DFT results

According to r2SCAN+rVV10, KBiGeTe3 (space group P3m1) has a calculated least direct gap of 1.40 eV and a calculated band gap with spin-orbit coupling of 0.40 eV.
At the HSE06 level, C15H10N4O2 (space group P-1) shows a calculated least direct gap of 3.77 eV and a calculated band gap with spin-orbit coupling of 3.76 eV.